First-principles data

Crystal & Space group & System & Method & Remark & Result & measured \\
\hline
Ti2FeIr2CuAl2 & P-4m2 & - & DFT-r2SCAN & - & density 9.91 g/cm3 & - \\
amorphous Sb15Ge13Te48Se24 & - & - & r²SCAN+rVV10 & a learned potential made the glass & density 5.31 g/cm3 & - \\
Fe$_2$Ga$_3$Mn & C2/m & - & DFT-r2SCAN & - & density 7.85 g/cm3; formation energy with respect to competing phases 13 meV atom⁻¹; cohesive energy 3.66 eV atom⁻¹; total density of states (TDOS) at E$_F$ 0.43 per eV per atom & - \\
AgCuO$_4$V & Pnma & - & r²SCAN+U & - & density 5.68 g/cm3; formation energy with respect to competing phases 8 meV atom⁻¹ & - \\
Cl$_7$PrZr & P-1 & - & r²SCAN+rVV10 & - & density 3.22 g/cm3; formation energy with respect to competing phases 23 meV atom⁻¹ & - \\
GeO$_5$PV & P-1 & - & r²SCAN+U & - & density 3.90 g/cm3; formation energy with respect to competing phases 45 meV atom⁻¹ & - \\
a-Zr–Al (72 at.% Zr and 28 at.% Al) & - & - & DFT-r2SCAN & a learned potential made the glass & density 5.715 g/cm3; ⟨CN⟩ 12.09; mean nearest-neighbour bond distance 3.106 Å; formation energy relative to the pure elements -0.172 eV atom⁻¹ & - \\
irarsite (AsIrS) & P2$_1$3 & - & DFT-r2SCAN & - & density 10.13 g/cm3; formation energy with respect to competing phases 6 meV atom⁻¹; cohesive energy 5.00 eV atom⁻¹ & AsIrS (pyrite-type derivative): density = 10.23 g/cm³ (298 K, X-ray density) \\
Cu$_3$O$_4$Ta & C2/c & - & DFT-r2SCAN & - & density 7.02 g/cm3; formation energy with respect to competing phases 127 meV atom⁻¹; cohesive energy 5.39 eV atom⁻¹ & - \\
BaS$_3$Sn & Pnma & - & DFT-r2SCAN & - & density 4.70 g/cm3; formation energy with respect to competing phases 2 meV atom⁻¹; cohesive energy 4.14 eV atom⁻¹ & BaS3Sn (monoclinic): density = 4.14 g/cm³ (experimental) \\
CoIr$_2$Mn$_3$Si$_6$ & C2/m & - & DFT-r2SCAN & - & density 9.445 g/cm3; average nearest-neighbour interatomic distance 2.399 Å; unit cell dimension a 8.070 Å; unit-cell edge length b 5.636 Å; c 6.300 Å; conventional-cell β 107.6 ° & - \\
Ba$_2$Pd$_4$ScSn$_3$ & P-4m2 & - & DFT-r2SCAN & - & density 7.51 g/cm3 & - \\
tantalum(IV) selenide & P-3m1 & spin-restricted & r²SCAN+rVV10 & - & density 8.42 g/cm3; cohesive energy 5.50 eV atom⁻¹; total density of states (TDOS) at E$_F$ 0.368 per eV per atom & TaSe2 (2H, P63/mmc): density = 8.66 g/cm³ \\
Ni2ZnAl & Fm-3m & - & DFT-r2SCAN & - & density 7.47 g/cm3; formation energy with respect to competing phases 7 meV atom⁻¹; cohesive energy 4.05 eV atom⁻¹; total density of states (TDOS) at E$_F$ 0.50 per eV per atom & - \\
Al$_9$Co$_2$ & P2$_1$/c & - & DFT-r2SCAN & - & density 3.71 g/cm3; formation energy with respect to competing phases -17 meV atom⁻¹; cohesive energy 4.08 eV atom⁻¹; total density of states (TDOS) at E$_F$ 0.23 per eV per atom & density = 3.572 g/cm³ (X-ray), cohesive energy = 3.88 eV per atom (derived from measured elemental cohesive energies and formation heat) \\
In$_3$LiSc$_5$ & P6$_3$/mcm & - & DFT-r2SCAN & - & density 4.70 g/cm3; formation energy with respect to competing phases 10 meV atom⁻¹; cohesive energy 3.66 eV atom⁻¹; total density of states (TDOS) at E$_F$ 0.55 per eV per atom & - \\
Al$_2$OsPt & P4/mmm & - & DFT-r2SCAN & - & density 13.31 g/cm3; formation energy with respect to competing phases -16 meV atom⁻¹; cohesive energy 6.09 eV atom⁻¹; total density of states (TDOS) at E$_F$ 0.13 per eV per atom & - \\
KRbSe & F-43m & - & DFT-r2SCAN & - & density 2.76 g/cm3; formation energy with respect to competing phases 20 meV atom⁻¹; cohesive energy 2.65 eV atom⁻¹ & - \\
higher manganese silicide Mn$_4$Si$_7$ & - & - & DFT-r2SCAN & - & density 5.39 g/cm3 & density = 5.186 g/cm³ (tetragonal Mn4Si7 type) \\
melt-quenched amorphous SiAlCaON (19.2 at.% Si, 14.2 at.% Al, 5 at.% Ca, 55.4 at.% O and 6.2 at.% N) & - & - & r²SCAN+rVV10 & a learned potential made the glass & density 2.785 g/cm3; Young modulus 107.766 GPa; average cation coordination 4.461; mean nearest-neighbour bond distance 1.856 Å; formation energy relative to the pure elements -2.905 eV atom⁻¹ & - \\
NiP & Cmc21 & - & DFT-r2SCAN & - & density 6.08 g/cm3; formation energy with respect to competing phases 45 meV atom⁻¹; cohesive energy 4.46 eV atom⁻¹; total density of states (TDOS) at E$_F$ 0.37 per eV per atom & - \\
Ba3In4Bi4 & Immm & - & r²SCANh & - & density 7.20 g/cm3; formation energy with respect to competing phases 61 meV atom⁻¹ & - \\
Y4Ag3In & P4/mmm & - & DFT-r2SCAN & - & density 6.716 g/cm3; average nearest-neighbour interatomic distance 3.156 Å; unit cell dimension a 3.624 Å; c 14.95 Å; mean bond length between the In site and its 8 nearest neighbours 3.262 Å & - \\
Au$_6$BaCaGa$_2$ & P4mm & 1/1 superlattice & DFT-PBEsol & - & density 11.24 g/cm3; average nearest-neighbour interatomic distance 2.690 Å; unit cell dimension a 4.726 Å; c 9.913 Å; mean Ba–neighbor distance (18 nearest neighbors) 3.566 Å; mean Ca–neighbor distance (18 nearest neighbors) 3.477 Å & - \\
Au$_2$Cu$_2$Sn & R-3m & - & vdW-DF-cx & - & density 13.27 g/cm3; formation energy with respect to competing phases 86 meV atom⁻¹; total density of states (TDOS) at E$_F$ 0.27 per eV per atom & - \\
Al$_3$Mg$_4$Rh$_8$Si & Pm-3m & - & DFT-r2SCAN & - & density 7.854 g/cm3; average nearest-neighbour interatomic distance 2.586 Å; unit cell dimension a 6.015 Å; mean Si–neighbor distance (8 nearest neighbors) 2.568 Å; mean Al–neighbor distance (8 nearest neighbors) 2.617 Å & - \\
amorphous Hf51Al23Si21Ta5 oxide & - & - & r²SCAN+rVV10 & a learned potential made the glass & density 6.611 g/cm3; Young modulus 129 GPa; average cation coordination 5.38; mean nearest-neighbour bond distance 1.967 Å; formation energy relative to the pure elements -3.39 eV atom⁻¹ & - \\
a-Fe–Zr–B (78 at.% Fe, 7 at.% Zr and 15 at.% B) & - & - & DFT-r2SCAN & a learned potential made the glass & density 7.342 g/cm3; formation energy relative to the pure elements 0.021 eV atom⁻¹ & - \\
AuCu3-type In$_3$Sc & - & - & DFT-r2SCAN & - & density 7.14 g/cm3; formation energy with respect to competing phases -18 meV atom⁻¹; cohesive energy 3.20 eV atom⁻¹; total density of states (TDOS) at E$_F$ 0.52 per eV per atom & - \\
Co$_2$H$_6$Th & P6/mmm & - & DFT-r2SCAN & - & density 8.26 g/cm3; formation energy with respect to competing phases 25 meV atom⁻¹; cohesive energy 3.60 eV atom⁻¹; total density of states (TDOS) at E$_F$ 0.13 per eV per atom & - \\
Ru2BC & P-6m2 & 2 + 2 superlattice & DFT-r2SCAN & - & density 9.393 g/cm3; average nearest-neighbour interatomic distance 2.143 Å; unit cell dimension a 2.893 Å; c 10.97 Å; mean B–neighbor distance (6 nearest neighbors) 2.182 Å; mean C–neighbor distance (6 nearest neighbors) 2.141 Å & - \\
Cd$_5$S$_4$Se & P2$_1$ & - & r²SCAN+rVV10 & - & density 4.98 g/cm3; formation energy with respect to competing phases 1 meV atom⁻¹; cohesive energy 2.94 eV atom⁻¹ & - \\